Simulation summary

crystal & symmetry & functional & remark & a-axis lattice thermal conductivity κ$_{lat}$ at 300 K (r2SCAN+U, phonon BTE) [W/(m·K)] & lattice contribution to the thermal conductivity along b at 300 K (Peierls–Boltzmann equation, r2SCAN with a Hubbard U correction) [W/(m·K)] & κ$_{L}$ along c at 300 K (r2SCAN+U, phonon BTE) [W/(m·K)] & r2SCAN+U Boltzmann-transport lattice thermal conductivity κ$_{l}$ along the highest-κ direction at 300 K [W/(m·K)] & average κ$_{L}$ at 300 K without isotope scattering (r2SCAN+U, phonon BTE) [W/(m·K)] \\
\hline
monoclinic VSiO$_{3}$ & C2/c & r2SCAN+U & without scattering by spins & 18.20 & 16.81 & 23.84 & 25.97 & 20.05 \\